compound; space group; system; functional; remark; result
monoclinic PoSeS; P2₁/m, No. 11; -; r2SCAN+rVV10; -; "electron mass within layers 0.12 m_e; electron density of states mass 0.17 m_e; effective density of conduction states at 300 K 1.8e+18 per cm³; distance to the next conduction band 0.97 eV; hole mass 0.63 m_e; hole mass within layers 0.65 m_e"
CaNi3; P63/mmc; -; r2SCAN meta-GGA; the magnetic order is undecided; net moment 0.25 μB per atom
Cs2CuMnS4; Fddd; -; r2SCAN+rVV10; -; "electron mass (along b) 0.66 m_e; electron mass (along a) 2.0 m_e; electron mass (along c) 3.0 m_e"
ZnSiN₂(010) covered by Zn₂PN₃(100); -; -; r2SCAN+rVV10; -; "work of separation 3.71 J/m²; shortest distance across 1.84 Å; interface dipole -1.47 eV"
monoclinic YAl₃N₄; Cm, No. 8; V_Y; HSE06 hybrid DFT; -; "transition level above valence band (+1/0) 1.33 eV; transition level below conduction band (+1/0) 2.41 eV; transition level above valence band (0/-1) 2.24 eV; transition level below conduction band (0/-1) 1.50 eV; transition level above valence band (-1/-3) 2.97 eV; transition level below conduction band (-1/-3) 0.77 eV"
Cr0.5Mn0.5Si; P213; random alloy; r2SCAN meta-GGA; -; energy of formation -0.25 eV per atom
MgMoN2; P63/mmc; -; HSE06+SOC; -; "undoped conductivity over relaxation time (a, 900 K) 0.0072 ×10¹⁸ per Ω m s; undoped conductivity over relaxation time (c, 900 K) 0.0014 ×10¹⁸ per Ω m s"
tetragonal MgPd₂Ga₂; P4/mbm, No. 127; -; r2SCAN meta-GGA; -; "absorption of a small sphere in water (400 to 700 nm) 17 μm²/μm³; absorption of a small sphere in water (700 to 1350 nm) 4.9 μm²/μm³"
monoclinic NaVP₂Se₆; C2, No. 5; -; HSE06 hybrid DFT; -; theoretical band gap 1.78 eV
trigonal TiW₂O₈; P-3m1, No. 164; with the lattice vectors of HfW₂O₈; HSE06+BSE; -; "binding energy of the lowest direct exciton 0.999 eV; energy of the lowest bright exciton 3.237 eV; refractive index at 589 nm with excitons 2.239"
cubic SrPtGe; P2₁3, No. 198; -; HSE06+SOC; -; "undoped carriers of each sign (300 K) 1.1e+21 per cm³; undoped carriers of each sign (600 K) 1.1e+21 per cm³; undoped carriers of each sign (900 K) 1.2e+21 per cm³"
trigonal Rb₂RhF₆; P-3m1, No. 164; -; r2SCAN+SOC; -; "magnetic anisotropy constant -5.77 MJ/m³; magnetic anisotropy energy -5.2 meV per magnetic atom"
Li2FeO2; C2/m; -; r2SCAN+U shifted to the HSE06 gap; -; "refractive index at 589 nm (along b) 1.89; refractive index at 589 nm (at 25° from c) 1.91; refractive index at 589 nm (at 29° from a) 1.93"
YAlTeO6; P-31c; Al vacancy, in the growth that favours it most; r2SCAN with HSE06 band edges; -; "formation energy with Fermi level at valence band top (charge +2) 3.58 eV; formation energy with Fermi level at valence band top (charge +1) 4.77 eV; formation energy with Fermi level at valence band top (charge -1) 8.14 eV; formation energy with Fermi level at valence band top (charge -2) 10.07 eV; formation energy with Fermi level at valence band top (charge -3) 12.67 eV"
PbCdSe2; P3m1; at 2 GPa; CAM-B3LYP; -; theoretical band gap 3.73 eV
Sc2HfSe4; C2/m; -; r2SCAN meta-GGA; -; resistivity times mean free path along worst axis 92.3 ×10⁻¹⁶ Ω m²
tetragonal Sr₃YMg₄; P4/mmm, No. 123; (101) surface, terminated by a half-occupied layer of Y over Mg; r2SCAN meta-GGA; -; tensile surface stress averaged over directions 0.7 N/m
monoclinic Y(SeO₃)F; P2₁/m, No. 11; C_O, at (0.08, 0.25, 0.48), Wyckoff 2e, for the growth condition that minimizes the defect's E_f; r2SCAN with HSE06 band edges; further charges may be stable; "formation energy with Fermi level at valence band top (charge +1) 5.91 eV; formation energy with Fermi level at valence band top (charge 0) 7.12 eV; formation energy with Fermi level at valence band top (charge -2) 13.75 eV"
trigonal CaScIrO₆; P-31c, No. 163; -; r2SCAN meta-GGA; -; "mean Bader basin volume (Ca) 12.2 Å³; mean Bader basin volume (Sc) 8.4 Å³; mean Bader basin volume (Ir) 10.1 Å³; mean Bader basin volume (O) 14.5 Å³"
rhombohedral ordered Na₀.₅Li₀.₅SrBr₃; R3, No. 146; -; HSE06 hybrid DFT; -; "theoretical least direct gap 5.74 eV; theoretical band gap with spin-orbit coupling 5.58 eV; theoretical least direct gap with spin-orbit coupling 5.58 eV"
orthorhombic Sr₂Pd₅Au₅; Pmmm, No. 47; -; r2SCAN meta-GGA; -; states at Fermi level with spin-orbit coupling 0.34 per eV per atom
monoclinic ordered PbGeP₀.₅As₁.₅; C2, No. 5; -; r2SCAN meta-GGA; -; lowest optical phonon at the zone centre (negative if imaginary) 25.96 cm⁻¹
orthorhombic Mg₈Ni₂In₃; Cmmm, No. 65; -; r2SCAN meta-GGA; -; "field gradient Vzz (Ni) -1.81 ×10²¹ V/m²; field gradient's asymmetry (Ni) 0.39; quadrupole coupling size (Ni) 7.09 MHz; highest NQR line (Ni) 3.63 MHz"
In6P4SbAs; Cm; -; EV93; -; theoretical band gap 0.21 eV